DFT results

Task: estimate the r2SCAN+D4 result for ScTi₂N₂ (space group P-3m1).
Answer: conventional cell volume 59.95 Å³ and number of atoms in the cell 5

Task: estimate the WC result for BeCo3O4 (space group I-42m) (remark: not the ground state).
Answer: conventional cell volume 155.9 Å³ and number of formula units Z 2

Q: What does r2SCAN give for HfMnRhNi (space group F-43m)?
A: The conventional cell volume (16 atoms) is 240.2 Å³.

Task: estimate the r2SCAN+rVV10 result for Pd₂Ni₆N (space group Fm-3m).
Answer: conventional cell volume (36 atoms) 391.3 Å³

Q: What does PBEsol+D3(BJ) give for Ca₃S₂Te (space group P-3m1)?
A: The conventional cell volume (Z = 1) is 144.6 Å³.

Q: What does PBEsol give for CaV₂In₄ (space group I4/mmm) (remark: not the ground state)?
A: The conventional cell volume is 280.2 Å³ and the number of formula units Z is 2.

Task: estimate the LAK result for YAg (space group Pm-3m).
Answer: conventional cell volume 50.90 Å³ and number of formula units Z 1

Task: estimate the r2SCAN result for Er₃NiAl₃Ge₂ (space group P-62m).
Answer: conventional cell volume (Z = 1) 167.8 Å³

Task: estimate the PET-MAD-S 1.6 (machine-learned potential) result for NbAl4 (space group I4/m).
Answer: conventional cell volume 160.3 Å³ and number of atoms in the cell 10

Q: What does r2SCAN give for RbIn₂TlSe₄ (space group P-6m2)?
A: The conventional cell volume is 224.1 Å³, the number of formula units Z is 1 and the volume per atom is 28.01 Å³.

Task: estimate the LDA result for tin dioxide (SnO₂) (space group P3₂21).
Answer: conventional cell volume (9 atoms) 138.8 Å³

Q: What does r2SCAN give for CdAlPSe (space group R3m)?
A: The conventional cell volume (hexagonal axes) is 287.3 Å³ and the number of atoms in the cell is 12.

Q: What does r2SCAN give for Co₂Al₃Ni₃ (space group Pm)?
A: The conventional cell volume is 92.85 Å³, the number of formula units Z is 1 and the volume per atom is 11.61 Å³.

Q: What does PBEsol give for Li₂CaMgBr₆ (space group R3)?
A: The conventional cell volume (hexagonal axes, 30 atoms) is 758.6 Å³ and the volume per atom is 25.29 Å³.

Task: estimate the LDA result for CaMgGe3 (space group Pmn21).
Answer: conventional cell volume (Z = 2) 237.6 Å³

Q: What does MACE-MPA-0 (machine-learned potential) give for B1 zirconium carbide?
A: The conventional cell volume is 105.8 Å³, the number of atoms in the cell is 8 and the volume per atom is 13.22 Å³.